DFT results

r²SCAN run on BaAl2Si2 (I4/mmm) finished: density = 3.68 g/cm³, cohesive energy = 3.95 eV/atom, states at Fermi level = 0.294 per eV per atom
r2SCAN+rVV10 run on KBiSe2 (R-3m) finished: density = 5.62 g/cm³, energy above competing phases = -66 meV/atom, cohesive energy = 3.15 eV/atom
r²SCAN run on thallium nitrite (No. 15) finished: density = 5.05 g/cm³, energy above competing phases = 175 meV/atom, cohesive energy = 3.54 eV/atom [expt.: TlNO2 (Pm-3m): density = 5.7 g/cm³ (298 K)]
GGA-PBE run on zinc indium sulfide (No. 63) finished: density = 4.80 g/cm³, energy above competing phases = 204 meV/atom, cohesive energy = 3.00 eV/atom [expt.: ZnIn2S4 (layered hexagonal): density = 4.38 g/cm³]
r2SCAN+rVV10 run on HgCdSiTe4 (I-4) finished: density = 6.29 g/cm³, cohesive energy = 2.65 eV/atom
r²SCAN run on TlCuOF (No. 46) finished: density = 8.19 g/cm³, energy above competing phases = 192 meV/atom, cohesive energy = 3.55 eV/atom, states at Fermi level = 0.03 per eV per atom
GGA-PBE run on Sm₅Ru₂ (No. 15) finished: density = 8.22 g/cm³, energy above competing phases = -6 meV/atom, states at Fermi level = 0.86 per eV per atom
r2SCAN+D4 run on Ti2RhIrBi2 (I-42d) finished: density = 11.09 g/cm³, energy above competing phases = 39 meV/atom
r²SCAN run on Li₃PrAs₂ (No. 164) finished: density = 4.58 g/cm³, energy above competing phases = -12 meV/atom
r2SCAN+rVV10 run on antimony(III) oxyfluoride (No. 76) finished: density = 5.16 g/cm³, cohesive energy = 4.07 eV/atom
r²SCAN run on ZrTiHgZn (No. 216) finished: density = 9.04 g/cm³, energy above competing phases = 116 meV/atom, cohesive energy = 3.22 eV/atom, states at Fermi level = 0.20 per eV per atom
optB86b-vdW run on YRhTe (No. 186) finished: density = 8.20 g/cm³, energy above competing phases = 99 meV/atom, states at Fermi level = 0.15 per eV per atom
r2SCAN+rVV10 run on TlIrS2 (P63/mmc) finished: density = 9.52 g/cm³, energy above competing phases = 29 meV/atom, cohesive energy = 4.48 eV/atom
r²SCAN run on URhC2 (Pmmn) finished: density = 11.94 g/cm³, cohesive energy = 6.71 eV/atom, states at Fermi level = 0.523 per eV per atom
r2SCAN+rVV10 run on PbAcN (C2/m) finished: density = 9.88 g/cm³, energy above competing phases = 100 meV/atom, cohesive energy = 4.71 eV/atom, states at Fermi level = 0.22 per eV per atom
GGA-PBE run on TmNiSi₂ (No. 63) finished: density = 7.40 g/cm³, energy above competing phases = -32 meV/atom, states at Fermi level = 0.36 per eV per atom